## trigonal V-W-In compound VWIn (P3m1)
r2SCAN results
unit-cell volume (Z = 1): 49.42 Å³

## tetragonal SrMn$_{2}$Sb$_{2}$ (strontium manganese antimonide) (I4$_{1}$md)
HSE06 results
cell volume (20 atoms): 583.0 Å³

## LaSnSbO₆ (P3̄1m)
MACE-MPA-0 (machine-learned potential) results
unit cell volume: 267.9 Å³
number of atoms in the cell: 18

## ZrTaN2 (P-6m2)
PBEsol results
unit cell volume (Z = 1): 44.10 Å³

## monoclinic Nb-Ag-Au compound Nb$_{16}$AgAu (C2/m)
PBEsol results
unit cell volume (Z = 2): 629.4 Å³
volume per atom: 17.48 Å³

## monoclinic PbMo$_{3}$O$_{6}$(PO$_{4}$)$_{2}$ (P2$_{1}$/m)
r²SCAN+U results
unit-cell volume (40 atoms): 533.6 Å³
volume per atom: 13.34 Å³

## monoclinic SnTeO$_{4}$ (P2$_{1}$/c)
r²SCAN+rVV10 results
conventional cell volume: 316.8 Å³
number of atoms in the cell: 24

## tetragonal MgZnGe (magnesium zinc germanide) (P4/nmm)
PBEsol results
volume of the unit cell: 106.8 Å³
number of formula units Z: 2

## TbYSb2 (R-3m)
r²SCAN+rVV10 results
unit cell volume (hexagonal axes): 355.7 Å³
number of atoms in the cell: 12
volume per atom: 29.64 Å³

## orthorhombic Ba-Mg-Pd compound Ba$_{3}$Mg$_{4}$Pd$_{4}$ (Immm)
r2SCAN results
unit-cell volume (Z = 2): 557.9 Å³
volume per atom: 25.36 Å³

## Ba2SnTe3 (P-3m1)
rev-vdW-DF2 results
conventional cell volume (Z = 1): 241.4 Å³

## tetragonal AgIn$_{2}$AsSe$_{2}$ (I$\bar{4}$m2)
r2SCAN results
unit cell volume: 339.0 Å³
number of atoms in the cell: 12

## orthorhombic Pd$_{2}$GeSi (Pmc2$_{1}$)
PBE results
unit cell volume: 126.6 Å³
number of formula units Z: 2

## orthorhombic VNiSi (vanadium nickel silicide) (Imma)
BEEF-vdW results
unit-cell volume: 143.1 Å³
number of atoms in the cell: 12
volume per atom: 11.92 Å³

## trigonal Ba$_{3}$ZnPu$_{2}$O$_{9}$ (barium zinc plutonium oxide) (P$\bar{3}$m1)
r²SCAN+U results
cell volume V: 230.7 Å³
number of atoms in the cell: 15
volume per atom: 15.38 Å³

## orthorhombic In$_{5}$Se$_{5}$Br (Pmn2$_{1}$)
r²SCAN+rVV10 results
unit cell volume: 588.5 Å³
number of atoms in the cell: 22
volume per atom: 26.75 Å³

## tetragonal LaV$_{2}$Si$_{2}$C (P4/mmm)
r2SCAN results
unit cell volume (Z = 1): 93.54 Å³

## MgCd2ZnO4 (Amm2)
r2SCAN results
unit-cell volume (16 atoms): 222.0 Å³
volume per atom: 13.88 Å³

## rhombohedral TaNb$_{3}$C$_{3}$ (tantalum niobium carbide) (R3m)
r2SCAN results
conventional cell volume (hexagonal axes): 261.3 Å³
number of atoms in the cell: 21

## trigonal TaNbC$_{2}$ (tantalum niobium carbide) (P$\bar{3}$m1)
PET-MAD-S 1.6 (machine-learned potential) results
cell volume (12 atoms): 134.7 Å³

## tetragonal Sc-Mg-Pt compound ScMg$_{3}$Pt$_{12}$ (P4/mmm)
r2SCAN results
unit cell volume (16 atoms): 244.8 Å³
volume per atom: 15.30 Å³

## orthorhombic TlPO$_{4}$ (Cmcm)
PBE results
unit cell volume: 331.4 Å³
number of formula units Z: 4

## cubic HfTi$_{3}$Fe$_{4}$Sb$_{4}$ (hafnium titanium iron antimonide) (P$\bar{4}$3m)
r2SCAN results
unit cell volume: 219.7 Å³
number of formula units Z: 1

## hexagonal ScV$_{2}$B$_{6}$ (scandium vanadium boride) (P6$_{3}$/mmc)
AM05 results
unit cell volume: 148.5 Å³
number of atoms in the cell: 18

## trigonal ZrWGe (zirconium tungsten germanide) (P3m1)
SCAN results
cell volume: 55.31 Å³
number of formula units Z: 1
volume per atom: 18.44 Å³

## NiCu3 (C2/m)
r2SCAN results
volume of the conventional unit cell: 88.96 Å³
number of atoms in the cell: 8

## rhombohedral ZnGaPS (R3m)
r2SCAN results
unit cell volume (hexagonal axes, Z = 3): 239.8 Å³

## beta-Zr$_{2}$N$_{2}$S
r2SCAN results
unit cell volume (Z = 2): 145.8 Å³

## ScAuGa (P-6m2)
r2SCAN results
cell volume: 55.00 Å³
number of atoms in the cell: 3

## 1T-HfSe2 (P-3m1)
rev-vdW-DF2 results
cell volume V: 74.51 Å³
number of formula units Z: 1
volume per atom: 24.84 Å³

## orthorhombic NbVWSi$_{6}$ (niobium vanadium tungsten silicide) (Fmm2)
PET-MAD-S 1.6 (machine-learned potential) results
volume of the conventional unit cell (Z = 4): 483.9 Å³
volume per atom: 13.44 Å³

## 15R-SiC (R3m)
PBEsol results
cell volume (hexagonal axes): 310.0 Å³
number of atoms in the cell: 30